Within DFT-PBEsol, Sc₃B₃N (space group C2/m, no. 12) is found to have a volume of the unit cell (Z = 4) of 313.0 Å³.
Within MS-B86bl, K₂ZnGeCl₆ (space group R3, no. 146) is found to have a volume of the unit cell (hexagonal axes, Z = 3) of 1149 Å³.
LuCo₃B₂ (space group P6/mmm, no. 191) was studied in MS2, where its volume of the unit cell (Z = 1) equals 62.64 Å³.
Within PET-OMat-S (machine-learned potential), Ta₂Nb₂AsP₃ (space group Cm, no. 8) is found to have a volume of the unit cell of 263.2 Å³, a number of formula units Z of 2 and a volume per atom of 16.45 Å³.
MgGe(OH)₆ (space group P-1, no. 2) was studied in HSE06+D3, where its volume of the unit cell (Z = 4) equals 404.3 Å³.
boron nitride (space group Fmm2, no. 42) was studied in r2SCAN+rVV10, where its volume of the unit cell (Z = 4) equals 71.06 Å³ and its volume per atom equals 8.882 Å³.
HfOH₂ (space group Pmmn, no. 59) was studied in DFT-r2SCAN, where its volume of the unit cell equals 62.88 Å³, its number of formula units Z equals 2 and its volume per atom equals 7.860 Å³.
ZrSnS₂Se₂ (space group C2/m, no. 12) was studied in HSE06+D3, where its volume of the unit cell (Z = 2) equals 303.3 Å³.
Within DFT-r2SCAN, famatinite-type Cu₃AsSe₄ is found to have a volume of the unit cell (16 atoms) of 342.4 Å³ and a volume per atom of 21.40 Å³.
trigonal tellurium was studied in PBE+D3(BJ), where its volume of the unit cell equals 95.30 Å³, its number of atoms in the cell equals 3 and its volume per atom equals 31.77 Å³.
Within DFT-PBE, Ti₃AuC (space group Pm-3m, no. 221) is found to have a volume of the unit cell (5 atoms) of 73.10 Å³.
Within DFT-PBEsol, TiMoInC (space group P6₃mc, no. 186) is found to have a volume of the unit cell of 114.6 Å³, a number of formula units Z of 2 and a volume per atom of 14.33 Å³.
Ga2Ge2O7 (space group P21/c) was studied in r2SCAN+rVV10, where its volume of the unit cell equals 260.9 Å³ and its number of formula units Z equals 2.
(O₂)₆Al₁₂(F₂)F₄₆ (space group P-1, no. 2) was studied in r2SCAN+rVV10, where its volume of the unit cell equals 841.0 Å³ and its number of atoms in the cell equals 72.
Y₈Ni₄Al₃Ga (space group I4/mmm, no. 139) was studied in DFT-r2SCAN, where its volume of the unit cell equals 680.9 Å³ and its number of atoms in the cell equals 32.
MgZnSeTe (space group R3m, no. 160) was studied in PBEsol+D3, where its volume of the unit cell (hexagonal axes) equals 324.5 Å³, its number of formula units Z equals 3 and its volume per atom equals 27.04 Å³.
Within DFT-r2SCAN, MnAl₇Nb₈O₃₁F (space group Pm, no. 6) is found to have a volume of the unit cell (Z = 1) of 575.0 Å³ and a volume per atom of 11.98 Å³.
Within DFT-r2SCAN, Be₂ZrTiO₆ (space group R-3, no. 148) is found to have a volume of the unit cell (hexagonal axes, 30 atoms) of 294.9 Å³ and a volume per atom of 9.830 Å³.
Within vdW-DF, SrCa₃S₄ (space group P4/mmm, no. 123) is found to have a volume of the unit cell (8 atoms) of 203.9 Å³.
Pt₅Cu (space group P4/mmm, no. 123) was studied in PET-OMat-S (machine-learned potential), where its volume of the unit cell equals 89.98 Å³, its number of atoms in the cell equals 6 and its volume per atom equals 15.00 Å³.
Within DFT (LDA), wurtzite aluminum arsenide (space group P6₃mc, no. 186) is found to have a volume of the unit cell (Z = 2) of 89.51 Å³.
Within OFR2, InAlAsSb (space group P4/mmm, no. 123) is found to have a volume of the unit cell of 92.08 Å³ and a number of formula units Z of 1.
Lu₂ScInN₄ (space group I-4m2, no. 119) was studied in DFT-PBE, where its volume of the unit cell equals 209.4 Å³, its number of atoms in the cell equals 16 and its volume per atom equals 13.09 Å³.
ZrTi3O8 (space group P-4m2) was studied in DFT-PBEsol, where its volume of the unit cell (12 atoms) equals 144.6 Å³.
Within DFT-PBEsol, titanium digermanide (space group I4/mmm, no. 139) is found to have a volume of the unit cell (6 atoms) of 94.39 Å³ and a volume per atom of 15.73 Å³.
Within BLYP, SrCa₃Hg₂Sn₂ (space group P-4m2, no. 115) is found to have a volume of the unit cell of 248.3 Å³ and a number of formula units Z of 1.
Tl₂BiSbTe₄ (space group P2/m, no. 10) was studied in r2SCAN+rVV10, where its volume of the unit cell equals 272.1 Å³, its number of atoms in the cell equals 8 and its volume per atom equals 34.01 Å³.
CoAl₆ (space group R-3m, no. 166) was studied in DFT-PBEsol, where its volume of the unit cell (hexagonal axes, 21 atoms) equals 313.8 Å³.
Sc₂W₂AlC₂N (space group P6₃/mmc, no. 194) was studied in DFT-r2SCAN, where its volume of the unit cell equals 197.9 Å³ and its number of atoms in the cell equals 16.
Within DFT-r2SCAN, CaSc₅Pt₆ (space group Cmmm, no. 65) is found to have a volume of the unit cell (24 atoms) of 436.1 Å³.
Within DFT-HSE06, Lu₂TaO₅(OH) (space group Pc, no. 7) is found to have a volume of the unit cell of 230.8 Å³, a number of atoms in the cell of 20 and a volume per atom of 11.54 Å³.
Within PET-OMAD-S (machine-learned potential), BaMg₆Au₄ (space group P-6m2, no. 187) is found to have a volume of the unit cell (11 atoms) of 233.9 Å³.